Computed values

Pb$_{2}$HfTiO$_{6}$ [R3m] was studied in DFT (r2SCAN), where its cell volume V (hexagonal axes) equals 398.2 Å³ and its number of formula units Z equals 3.

Fr$_{5}$HBr$_{4}$ [I4/m] was studied in DFT (PBEsol), where its cell volume V equals 931.0 Å³ and its number of formula units Z equals 2.

TiTaIrNi$_{5}$ [Pmm2] was studied in hybrid DFT (HSE06), where its cell volume equals 97.56 Å³ and its number of atoms in the cell equals 8.

La$_{4}$C$_{3}$ [I-43d] was studied in DFT (r2SCAN), where its cell volume equals 615.7 Å³ and its number of formula units Z equals 4.

MgCdTe$_{2}$ [R3m] was studied in DFT (r2SCAN), where its conventional cell volume (hexagonal axes) equals 413.6 Å³ and its number of formula units Z equals 3.

Within DFT (PBE), Ni$_{2}$Cu$_{3}$Al$_{5}$ [P4/mmm] is found to have a unit-cell volume of 128.4 Å³ and a number of atoms in the cell of 10.

SrMg$_{2}$Bi$_{2}$ [P-3m1] was studied in PET-OMAD-S (machine-learned potential), where its volume of the unit cell (Z = 1) equals 156.6 Å³ and its volume per atom equals 31.32 Å³.

Within DFT (r2SCAN), EuAl$_{3}$ [Pm-3m] is found to have a unit cell volume (4 atoms) of 80.72 Å³ and a volume per atom of 20.18 Å³.